* GaIO6Pb in P312, -0.5% isotropic strain within the (0001) plane: evGW0@r²SCAN calculated smallest direct gap 4.787 eV
* B2CdO6Si in R-3: MACE-MPA-0 (machine-learned potential) bulk modulus 160 GPa
* AlCaH5 in P21/c, p-type transport: r²SCAN + spin-orbit coupling Seebeck coefficient at 900 K (doping 1e+18 per cm³) 654 μV/K, Seebeck coefficient at 900 K (doping 1e+19 per cm³) 456 μV/K, Seebeck coefficient at 900 K (doping 1e+20 per cm³) 266 μV/K, Seebeck coefficient at 900 K (doping 1e+21 per cm³) 113 μV/K
* Ba2CsF11Fe2 in I4/mmm: r²SCAN+U volume 17 Å³ per atom
* Cd2SnSiAs4 in I-4: r²SCAN's bands fitted to HSE06's (with spin-orbit coupling) band gap of the bands used, in HSE06 with spin-orbit coupling 0.89 eV
* CuGa3Nd in I4mm: r²SCAN bulk modulus 91 GPa
* Cu2HgSSeSiTe2 in Cm, shear strain of +2.4% between the [001] and [010] directions: GGA-PBEsol (remark: without LO-TO splitting) top optical phonon 440 cm⁻¹
* CuPdSr2 in R3m: GGA-PBEsol density of states within about 0.2 eV of the Fermi level 0.650 states/eV per atom, mean Fermi velocity 4.608 10⁵ m/s, shear modulus (Hill average) 10.84 GPa, Young's modulus (Hill average) 28.55 GPa, elastic constant C11 64.23 GPa, elastic constant C12 31.15 GPa
* PdPtSb6 in C2/m: r²SCAN+rVV10 nearest neighbours (Pd–Sb) 2.69 Å, nearest neighbours (Pt–Sb) 2.69 Å
* Zr3Mn2Pd in P4/mmm: r²SCAN nearest neighbours (Zr–Mn) 2.90 Å, nearest neighbours (Zr–Pd) 2.90 Å
* CaMgO6Si2 in C2/c, electron carriers: r²SCAN + spin-orbit coupling highest power factor over relaxation time (300 K) 2.9 ×10¹⁰ W/(m K² s), highest power factor over relaxation time (600 K) 8.0 ×10¹⁰ W/(m K² s), highest power factor over relaxation time (900 K) 15 ×10¹⁰ W/(m K² s)
* F5Na2NbO in Cm: r²SCAN energy of formation -3.2 eV per atom
* As2BaPb2 in R-3m: r²SCAN+rVV10 sunlight absorbed by an opaque piece 56 %, daylight through a 10 nm film 25 %, width of hyperbolic range 0.00 eV, mean interband ε2 from 800 to 2500 nm 3.4
* As2O6Zn3 in Pbam: r²SCAN mean phonon frequency (Zn) 185 cm-1, mean phonon frequency (As) 241 cm-1, mean phonon frequency (O) 443 cm-1
* Mo2Se8TaV in P3m1: r²SCAN+rVV10 volume 21 Å³ per atom
* Br8CsK2Tc in P2/m: r²SCAN+rVV10 mean Bader charge (Cs) 0.87 e, mean Bader charge (K) 0.85 e, mean Bader charge (Tc) 1.43 e, mean Bader charge (Br) -0.50 e
* B2CrFe in Cmcm: GGA-PBEsol volume 8 Å³ per atom
* Imma Zn2SnO4(010) [spinel (110)] on a P-4m2 AlInAs2(112) [zincblende (110)] substrate: r²SCAN+rVV10 with HSE06 band edges valence offset (film less substrate) -2.09 eV, conduction offset (film less substrate) -0.673 eV
* ordered PbHf0.5Ti0.5O3 in P4/mmm: rSCAN volume 13 Å³ per atom
* AlSiW in Fdd2: r²SCAN permittivity at 633 nm (ε1) 20, permittivity at 633 nm (ε2) 20
* Ag2CdO4Si in I-4, temperature: 300: PET-MAD, anharmonic (SCPH), static frequency at 300 K, on a structure that the potential relaxed and DFT didn't static frequency of the lowest optical mode at Γ at 300 K by SCPH in a learned potential 45 cm⁻¹
* Sc4PtAl3 in P4/mmm: r²SCAN bulk modulus 94 GPa
* BiKS2 in R-3m: r²SCAN+rVV10 and r²SCAN strongest infrared line 145 cm-1, strongest infrared line's intensity 1234 km/mol, total infrared intensity 2171 km/mol, highest polar longitudinal frequency 277 cm-1
* Dy2Au2In in P4/mbm: r²SCAN states at Fermi level with spin-orbit coupling 0.64 per eV per atom